DFT results

Within HSE06, Cd2TlPN4 in #31 is found to have a unit cell volume (16 atoms) of 219.5 Å³ and a volume per atom of 13.72 Å³.